## Na2(IO3)(OH) in Pmn21
r2SCAN meta-GGA results
calculated direct gap Eg^dir: 4.09 eV
calculated Eg (with SOC): 3.92 eV

## monoclinic thallium chromium bromide Tl3CrBr6 in P21/c
HSE06 hybrid DFT results
calculated direct gap Eg^dir: 2.24 eV
calculated Eg (with SOC): 2.10 eV

## hexagonal magnesium nickel oxide Mg2Ni3O8 in P63mc
HSE06 hybrid DFT results
calculated direct gap Eg^dir: 2.26 eV
calculated Eg (with SOC): 2.06 eV

## orthorhombic silver magnesium indium fluoride Ag2MgInF7 in Imma
HSE06 hybrid DFT results
calculated direct gap Eg^dir: 3.47 eV
calculated Eg (with SOC): 3.38 eV